Computed values

PdAuCu3 (C2/c), +3% shear deformation between [010] and [100] by LDA -> theoretical bandgap energy 0.00 eV
CaLaAlO4 (I4mm) by HSE06 with spin-orbit coupling -> theoretical bandgap energy 4.49 eV
NbMo (Fd-3m) by HSE06 -> theoretical bandgap energy 0.00 eV
Co4Pt5Zn (P4/mmm) by LDA -> theoretical bandgap energy 0.00 eV
LiIrSi2O6 (R3) by PBEsol -> theoretical bandgap energy 2.54 eV
CaTiO3 (P21/c) by HSE06 -> theoretical bandgap energy 5.30 eV; vs experimental value: CaTiO3 (orthorhombic, Pnma): band gap = 3.6 eV
GaAl2PAs2 (I-4m2), [001] axis strained uniaxially by -2% by DD-r2SCANH -> theoretical bandgap energy 2.11 eV
TiV2CrN4 (Imma), Imma order with 46% unlike pairs by SOGGA -> theoretical bandgap energy 0.00 eV
GeC2N4 (Pn-3m), on the lattice of SiC2N4 by HSE06 -> theoretical bandgap energy 5.66 eV
C4H8Br2CdN8 (P21/c) by HSE06 -> theoretical bandgap energy 4.74 eV
Pb3(AsO4)2 (P21/c) by r²SCAN -> theoretical bandgap energy 3.93 eV
Hf2WSe2Te4 (P3m1) by v2-sregTM -> theoretical bandgap energy 0.00 eV
Hf5Te4 (I4/m), +1.5% shear deformation between [001] and [100] by LDA -> theoretical bandgap energy 0.00 eV
Sc2Ni4Ga3 (Cmce) by r²SCAN -> theoretical bandgap energy 0.00 eV
Mo5RuGe2 (P-4m2) by OFR2 -> theoretical bandgap energy 0.00 eV
Ta3W (Cmcm), on the lattice of V3W by HSE06 -> theoretical bandgap energy 0.00 eV
GeSbTe3 (R3m) by vdW-DF-cx -> theoretical bandgap energy 0.00 eV
BaCo2SbF8 (P-1) by HSE06 -> theoretical bandgap energy 0.00 eV
Mn4C2PSe (P-6m2) by HSE06 -> theoretical bandgap energy 0.00 eV
Chevrel-phase Mo3Se4 by HSE06 -> theoretical bandgap energy 0.00 eV; vs experimental value: band gap = 0 eV (Chevrel phase, a metal, no gap)
Cd3Hf5O13 (R-3) by HSE06 -> theoretical bandgap energy 4.23 eV
V6WCr5 (Cmmm) by r²SCAN -> theoretical bandgap energy 0.00 eV
ordered Mg0.4Hg0.2Zn0.4Se (R3m) by r²SCAN -> theoretical bandgap energy 1.08 eV
Ba4AsBr4Cl (Immm) by DD-r2SCANH -> theoretical bandgap energy 3.25 eV
Ba5(BO3)3Br (C2221) by r²SCAN -> theoretical bandgap energy 4.39 eV
Nb5Sb4 (I4/m) by r2SCAN+rVV10 -> theoretical bandgap energy 0.00 eV; vs experimental value: band gap = 0 eV (a metal, no gap)
Ba2SrUO6 (P21/c) by r2SCANh -> theoretical bandgap energy 3.58 eV
Ga2AlAs3 (F222) by HISS -> theoretical bandgap energy 0.00 eV
BaSn2S5 (Pccn), based on the r²SCAN-rVV10 crystal structure by G₀W₀@r2SCAN -> theoretical bandgap energy 2.75 eV; vs experimental value: BaSn2S5 (orthorhombic): band gap = 2.35 eV (single crystal, approximate value)
SiS (Pnma) by vdW-DF-cx -> theoretical bandgap energy 0.00 eV
Ag2AuIrS4 (Pbam) by r²SCAN -> theoretical bandgap energy 0.69 eV
Al5N2AsSb2 (Imm2) by HSE06 -> theoretical bandgap energy 0.00 eV